DFT results

Task: estimate the DFT (PBEsol) result for a (100) slab of Hf3Si (I4/mmm, no. 139) (4.1-Å-thick slab).
Answer: density of states N(E) averaged over approximately E_F ± 0.2 eV 1.236 states/eV per atom

Q: What does OFR2 give for VPt2S6 (P-3m1) (at 8 GPa)?
A: The density of states N(E) averaged over approximately E_F ± 0.2 eV is 0.304 states/eV per atom, the DOS spin polarization near E_F is 65.80 % and the largest on-site spin moment is 1.345 Bohr magnetons.

Q: What does HISS give for Pt3In4 (R-3m, no. 166)?
A: The density of states N(E) averaged over approximately E_F ± 0.2 eV is 0.300 states/eV per atom.

Q: What does r2SCAN meta-GGA give for Hf2Zr2CN3 (P3m1, no. 156) (under biaxial strain of -1.5% in the (0001) plane)?
A: The density of states N(E) averaged over approximately E_F ± 0.2 eV is 0.251 states/eV per atom, the energy relative to the unstrained structure is 11.21 meV atom⁻¹ and the direction-averaged in-plane stress σ_ip (positive for tension) is -9.797 GPa.